| formula | symmetry | case | functional | remark | result |
|---|---|---|---|---|---|
| Cr3FeP4 | Pm | - | r²SCAN | - | incompressibility 113 GPa |
| Hf8RuTe6 | Pmmn | - | r²SCAN | - | net spin moment 0.00 μB/atom |
| HfSiC2 | R3m | - | r²SCAN | doubtful | directionally averaged hole effective mass (harmonic mean) 1.095 m₀ |
| Ba2PdPtIn4(001) | Amm2 | top layer half a plane of Ba, then Ba, 2 In and Pt | r²SCAN | - | work function φ 1.90 eV |
| Ta14WIr | Cmmm | - | r²SCAN | - | principal EFG component V_zz at the W site 25.5 ×10²¹ V/m² |
| monoclinic Ni3Sn4(100)/cubic GaP(110) | - | - | r2SCAN+rVV10 | - | shortest interatomic distance across the interface 2.20 angstrom; dipole potential step across the interface -0.767 eV |
| Ba2CdTe2F2 | P-4m2 | - | HLE17 | - | electron effective mass 0.35 m₀ |
| hexagonal Pd2Si | - | -1% isotropic strain within the (10-10) plane | PET-OMAD-S (machine-learned potential) | - | E(ε) − E(0) 1.415 meV/atom; mean biaxial stress (tension positive) -1.755 GPa |
| RhAuZn2 | P4/mmm | - | r²SCAN | - | plasma frequency 4.78 eV; √⟨v_F²⟩ 8.58 ×10⁵ m/s; interconnect figure of merit ρλ 19.1 ×10⁻¹⁶ Ω m²; ω_p,min 4.32 eV; ω_p,max 5.58 eV; ρ_0λ along the best axis 13.9 ×10⁻¹⁶ Ω m² |
| Mg2CdSe3 | Cc | magnesium 2p3/2 core state | HSE | - | E_B measured from E_VBM 48.86 eV |
| ZrSe5 | Cmcm | 2D sheet, 2-layer-thick film | vdW-DF2 | - | cleavage energy 0.21 J/m2 |
| Rb2NaRhF6 | Fm-3m | p-type carriers | HSE06 + SOC | The holes are so heavy that they may hop rather than move in bands, which the calculation assumes | peak thermoelectric power factor per relaxation time at room temperature 3.7 ×10¹⁰ W/(m K² s); peak thermoelectric power factor per relaxation time at 600 K 2.5 ×10¹⁰ W/(m K² s); peak thermoelectric power factor per relaxation time at 900 K 2.2 ×10¹⁰ W/(m K² s) |